Sr2Pt3AuZn4 in P-4m2, tetragonal | r²SCAN | bandgap calculated with spin–orbit coupling (SOC): 0.00 eV
BaAu3Sn in I4mm, tetragonal | r²SCAN | bandgap calculated with spin–orbit coupling (SOC): 0.00 eV